* ErIrSi3 (I4mm, no. 107): HSE unit-cell volume (10 atoms) 170.6 Å³
* Zr3TiSi4 (Pm): HSE cell volume (8 atoms) 134.4 Å³
* RbHgCl3 (Pm-3m, no. 221): GGA-PBE cell volume (5 atoms) 154.2 Å³, volume per atom 30.84 Å³
* RuPt8 (I4/mmm, no. 139): GGA-PBEsol unit cell volume (Z = 2) 267.2 Å³
* Fe3Ga4 (C2/m, no. 12): r²SCAN cell volume V (42 atoms) 575.4 Å³, volume per atom 13.70 Å³
* lutetium oxysulfide (Lu2O2S) (P63/mmc, no. 194): r²SCAN unit cell volume (Z = 2) 154.0 Å³
* rock-salt hafnium nitride: GGA-PBEsol conventional cell volume (8 atoms) 91.22 Å³
* ReAlPb (I4mm, no. 107): r²SCAN unit-cell volume 105.7 Å³, number of atoms in the cell 6